Computed values

Compound & Space group & Case & Method & Result \\
\hline
Cu3 Y1 Zn1 & I4mm, #107 & - & r²SCAN & energy above the ground-state hull 90 meV atom⁻¹; energy of cohesion 3.63 eV/atom; total DOS at the Fermi energy 0.49 per eV per atom; Sommerfeld constant without mass enhancement 5.80 mJ/(mol K²); volumetric mass density 7.11 g/cm3 \\
La1 Sb2 Sr2 & P$\bar{3}$m1, #164 & - & r2SCAN+rVV10 & energy above the ground-state hull 161 meV atom⁻¹; energy of cohesion 3.87 eV/atom; total DOS at the Fermi energy 0.44 per eV per atom; Sommerfeld constant without mass enhancement 5.25 mJ/(mol K²); volumetric mass density 4.96 g/cm3; spin-orbit-corrected formation energy per atom -1.126 eV/atom \\
Mg1 Mn1 Pt2 & I4/mmm, #139 & - & r²SCAN & energy above the ground-state hull 27 meV atom⁻¹; energy of cohesion 4.88 eV/atom; total DOS at the Fermi energy 0.19 per eV per atom; Sommerfeld constant without mass enhancement 1.76 mJ/(mol K²); volumetric mass density 12.87 g/cm3; spin-orbit-corrected formation energy per atom -0.778 eV/atom \\
Dy3FeGaS7 & P63 & - & r²SCAN & vibrational contribution to the entropy at 50 K 42 J/(mol K); vibrational contribution to the entropy at 100 K 126 J/(mol K); vibrational contribution to the entropy at 200 K 272 J/(mol K); vibrational contribution to the entropy at 298 K 378 J/(mol K); vibrational contribution to the entropy at 600 K 577 J/(mol K); vibrational contribution to the entropy at 1000 K 728 J/(mol K) \\
Co1 Si3 Th1 & I4mm, #107 & - & r²SCAN & energy above the ground-state hull 0.0 meV atom⁻¹; energy of cohesion 5.57 eV/atom; total DOS at the Fermi energy 0.31 per eV per atom; Sommerfeld constant without mass enhancement 3.60 mJ/(mol K²); volumetric mass density 7.63 g/cm3; spin-orbit-corrected formation energy per atom -0.634 eV/atom \\
Ru1 Sn2 Y1 & Cmcm, #63 & (001)-oriented surface, 3.7 Å film & PBEsol+DMFT & electronic specific heat coefficient 14.140 mJ/(mol K²) \\
Cu15 Mn2 Sr2 & R$\bar{3}$m, #166 & - & r²SCAN & energy above the ground-state hull 29 meV atom⁻¹; energy of cohesion 3.63 eV/atom; total DOS at the Fermi energy 0.41 per eV per atom; Sommerfeld constant without mass enhancement 18.4 mJ/(mol K²); volumetric mass density 7.50 g/cm3 \\
TiCuAgF8 & P3m1 & at 4 GPa & PBEsol+DMFT & electronic specific heat coefficient 36.84 mJ/(mol K²) \\